DFT results

PBEsol+DMFT gives Mg5Ni (P4/mmm) a γ$_{el}$ of 6.930 mJ/(mol K²).

PBEsol+DMFT gives BiInMnZr$_3$Hf$_3$ (P3) (2/2 superlattice) a γ$_{el}$ of 26.190 mJ/(mol K²).